Simulation summary

Calculations on orthorhombic RbSnBi [C222₁] (temperature: 300) with r²SCAN yield a lattice thermal conductivity along c at 300 K by the Boltzmann equation in r2SCAN of 0.26 W/(m K).